Task: estimate the PBEsol result for Sc2InAlN4 (space group Cmmm).
Answer: harmonic average of the effective mass of holes over crystal directions 0.292 m0, Voigt–Reuss–Hill shear modulus 144.3 GPa, E_VRH 351.9 GPa, ν_VRH 0.220 and polycrystalline longitudinal elastic wave velocity v_l 8.543 km/s

Task: estimate the PBEsol result for Ag₂ScAlSTe₃ (space group P1).
Answer: harmonic average of the effective mass of holes over crystal directions 0.597 m0

Q: What does HSE12 give for SrAlGaS₄ (space group I222)?
A: The harmonic average of the effective mass of holes over crystal directions is 0.833 m0 and the energy of mixing ΔE_mix (reference states: SrAl₂S₄ and SrGa₂S₄, both in space group I422) is 0.745 meV/atom.

Q: What does AM05 give for Cd₄Zn₂STe₅ (space group P3m1) (remark: doubtful: the gap is so narrow that the bands may be inverted)?
A: The harmonic average of the effective mass of holes over crystal directions is 0.158 m0.